Calculated properties

r2SCAN predicts that Al2ZnSe3S in P1 has an elastic modulus c11 of 68.8 GPa, an elastic modulus c12 of 32.5 GPa, an elastic modulus c13 of 36.7 GPa, an elastic modulus c22 of 67.4 GPa, an elastic modulus c23 of 36.4 GPa and an elastic modulus c33 of 72.7 GPa.
PBEsol gives cubic titanium disulphide (biaxially strained by -2.25% in the (110) plane, cell otherwise fixed) a lowest ω_opt(Γ) (< 0 if imaginary) of 97.37 cm-1.
r2SCAN+rVV10 predicts that Fm-3m Ag(110) on F-43m BP(110), fit 2 has a shortest distance across the interface of 2.41 Å and a dipole-induced potential shift at the interface of -1.07 eV.
r2SCAN predicts that AlLa14Ca in P4/mmm has an E_f of -0.02 eV/atom.
r2SCAN predicts that ZnRu6Zr5 in Immm has a Zr 4d orbital occupancy per atom of 2.9, a Zr 4d-band center vs. E_F (occupied states) of -2.63 eV, a Ru 4d orbital occupancy per atom of 7.4, a Ru 4d-band center vs. E_F (occupied states) of -2.27 eV, a Zn 3d orbital occupancy per atom of 10 and a Zn 3d-band center vs. E_F (occupied states) of -6.73 eV.
HSE06 gives the O 1s core level of La10Si8O3 in P6/mmm an electron binding energy with the Fermi level taken as zero of 529.54 eV.
r2SCAN gives SnNiAuIn in P3m1 a basal-plane resistivity due to electron-phonon scattering at 300 K of 6.969 μΩ cm, a c-axis electron-phonon resistivity at 300 K of 19.51 μΩ cm, a dimensionless electron–phonon coupling λ_el-ph of 0.414 and an electronic mean free path ℓ at 300 K of 11.37 nm.
HSE06 predicts that RhCu2Al4 in Cmmm has an E_f of -0.58 eV/atom.